DFT results

MnRu<sub>3</sub>Al<sub>2</sub> [Cmmm], 99Ru Mössbauer effect / r²SCAN / mean isomer shift against Ru metal: -0.29 mm/s